{"formula": "MnSr₂N₃", "sg": "No. 2", "case": "absolute temperature 300 K", "xc": "r2SCAN meta-GGA", "wavenumber below which vibrational modes carry 50% of the heat current [cm-1]": 58, "wavenumber below which vibrational modes carry 90% of the heat current [cm-1]": 154}